r2SCAN with the coupling to phonons predicts that Li<sub>2</sub>MgGa (F-43m, cubic) has an electronic heat capacity coefficient γ<sub>el</sub> (r2SCAN functional) of 3.57 mJ/(mol K²).
r2SCAN with the coupling to phonons predicts that Mg2AlB6 (P6/mmm) has an electronic heat capacity coefficient γ<sub>el</sub> (r2SCAN functional) of 4.62 mJ/(mol K²).